In0.25Ga0.75As0.625Sb0.375/GaAs0.625Sb0.375 on InP(001) by HSE06 + SOC => conduction band offset ΔE_c (positive if lower in In0.25Ga0.75As0.625Sb0.375) 0.100 eV, valence band offset ΔE_v (positive if lower in GaAs0.625Sb0.375) 0.041 eV, calculated band gap E_g of In0.25Ga0.75As0.625Sb0.375 0.496 eV, calculated band gap E_g of GaAs0.625Sb0.375 0.637 eV